With r²SCAN+U, we obtain for Ho2Cu2O5 (Pna2_1) a Neel temperature without 4f moments of 23 K, a mean field temperature without 4f moments of 60 K, a Curie Weiss temperature without 4f moments of 56 K, a magnon bandwidth of 59 meV, a fastest magnon speed of 2.2 km/s and a slowest magnon speed of 0.70 km/s.